Simulation summary

r²SCAN+U run on triclinic FeZrF6 (P-1, no. 2) finished: hole effective mass at 34 degrees from the direction perpendicular to the ab plane = 11 m0
r²SCAN+U run on KFeTeO6 (P312) finished: hole effective mass in the ab plane = 7.9 m0, mh* along c = 21 m0
r²SCAN+rVV10 run on FrSb2 (C2/m) finished: mh* along c = 0.38 m0, hole effective mass along [010] = 1.5 m0, hole effective mass perpendicular to the bc plane = 22 m0
r²SCAN+rVV10 run on UH2Br (R-3m) finished: hole effective mass in the ab plane = 0.88 m0
r2SCAN meta-GGA run on orthorhombic TlDy2CuS4 (Cmcm, no. 63) finished: mh* along a = 0.66 m0, hole effective mass along [010] = 0.80 m0, mh* along c = 2.8 m0
r²SCAN+rVV10 run on Rb4CdSb2 (R-3m) finished: hole effective mass in the ab plane = 2.1 m0, mh* along c = 18 m0
r2SCAN meta-GGA run on orthorhombic CaUS3 (Pnma, no. 62) finished: hole effective mass along [010] = 1.5 m0, mh* along a = 14 m0
r2SCAN meta-GGA run on TbBi2O4Cl (P4/mmm) finished: hole effective mass in the ab plane = 0.97 m0, mh* along c = 1.4 m0
r2SCAN meta-GGA run on rhombohedral KZn4As3 (R-3m, no. 166) finished: hole effective mass in the ab plane = 0.33 m0, mh* along c = 2.1 m0
r2SCAN meta-GGA run on orthorhombic SrAc2H8 (Immm, no. 71) finished: mh* along a = 0.33 m0, mh* along c = 0.95 m0, hole effective mass along [010] = 1.2 m0
r2SCAN meta-GGA run on CuZnF4 (Cmmm) finished: mh* along c = 1.9 m0
r²SCAN+U run on triclinic MgCrV(PO4)2F2 (P1, no. 1) finished: hole effective mass along a direction 5° from [111] = 31 m0, hole effective mass along a direction 12° from [11−1] = 41 m0
r²SCAN+U run on MnSeO4 (Pnma) finished: mh* along a = 3.9 m0, mh* along c = 7.3 m0, hole effective mass along [010] = 7.8 m0
r²SCAN+rVV10 run on rhombohedral KPrSeS (R3m, no. 160) finished: hole effective mass in the ab plane = 0.63 m0, mh* along c = 3.1 m0
r²SCAN+rVV10 run on monoclinic Y2OI3 (C2/m, no. 12) finished: hole effective mass along [010] = 2.3 m0, hole band mass in a direction inclined at 2° to [001] = 22 m0
r²SCAN+U run on monoclinic Li3Ni2OsO6 (C2/m, no. 12) finished: hole eff. mass (3° from a) = 3.8 m0, hole effective mass along [010] = 9.8 m0, hole effective mass at 3 degrees from the direction perpendicular to the ab plane = 15 m0